LaNI (C2/m)
functional: r²SCAN+rVV10
monolayer EA: 4.43 eV
layer thickness z_max − z_min from atomic coordinates: 7.11 Å
monolayer strain on release from the crystal: 0.0 %
center-to-center distance between adjacent layers in the bulk: 10.52 Å
minimum interatomic separation between neighbouring layers: 4.19 Å

Na2SrP2S6·8H2O (C2/c)
functional: r²SCAN+rVV10
monolayer EA: 1.87 eV
layer thickness z_max − z_min from atomic coordinates: 4.59 Å
center-to-center distance between adjacent layers in the bulk: 6.07 Å
minimum interatomic separation between neighbouring layers: 2.23 Å